## Pd6AgZn5 in Immm
DFT (r2SCAN) results
nearest neighbours (Pd–Zn): 2.58 Å
nearest neighbours (Pd–Ag): 2.75 Å

## Sn2Si5 in C2/m
DFT-PBEsol results
formation energy: 0.1 eV per atom

## rhombohedral KFe3S2O14H6 in R-3m, no. 166
r²SCAN+U and HSE06 results
highest polar longitudinal frequency: 3614 cm-1

## rhombohedral intermetallic Ni2IrPd in R-3m, no. 166
DFT (r2SCAN) results
volume: 13 Å³ per atom